Calculated properties

Crystal; Space group; System; Theory; Remark; Electron drift mobility in the field direction from Monte Carlo simulation [cm²/Vs]
germanium disulfide; Cmc21; bands: hse06, direction: fastest, kelvin: 300, field: 100, length: 50, deformation: 1.41; ensemble Monte Carlo (on r2SCAN's valleys corrected by HSE06, with an input set by hand); with an input chosen by hand, with couplings borrowed from higher states; 210
BeSiSe3; Cc; bands: hse06, direction: fastest, kelvin: 300, field: 100, length: 50; ensemble Monte Carlo (on r2SCAN's valleys corrected by HSE06); with couplings borrowed from higher states; 59